Computed values

- Rh7Sn (space group Fm-3m): OFR2 (remark: doubtful: it includes the strain energy of another functional's geometry) formation energy -0.1 eV per atom
- BaZrSnO5 (space group R-3m, #166): r²SCAN formation energy -2.9 eV per atom
- LaAu4Zn3 (space group P4/mmm, #123): r²SCAN formation energy -0.4 eV per atom
- CoZrO3 (space group R-3, #148): GGA-PBEsol formation energy -2.2 eV per atom
- Hf4Pd4BiSb3 (space group Fmm2, #42): HSE06+D3(BJ) formation energy -0.5 eV per atom
- HfPtAu7 (space group Imm2): SevenNet-0 (machine-learned potential) formation energy -0.3 eV per atom
- HgTlBiSnBr4 (space group Cm, #8): GGA-PBEsol (remark: doubtful: it relaxed to a cell whose proportions differ from the given one's by over 8%) formation energy -0.6 eV per atom
- WSi2C3 (space group P3m1, #156): r²SCAN formation energy 0.1 eV per atom
- Cs2MgH4 (space group I4/mmm, #139): r²SCAN formation energy -0.3 eV per atom
- TiGaAl2 (space group I4/mmm): r²SCAN formation energy -0.4 eV per atom
- Heusler Ni2FeAl: r²SCAN formation energy -0.3 eV per atom
- K2Ni2NpSe4 (space group C2/m, #12): r²SCAN formation energy -1.2 eV per atom
- LaTeCl (space group P4/nmm, #129): r2SCAN+rVV10 formation energy -2.4 eV per atom
- In5N2PAs2 (space group R3m, #160): HSE (remark: doubtful: it includes the strain energy of another functional's geometry) formation energy 0.0 eV per atom
- Ra4PbF10 (space group R-3m): r²SCAN formation energy -3.8 eV per atom
- Cr2Si (space group Pmmn, #59), without spin polarization: r²SCAN formation energy -0.1 eV per atom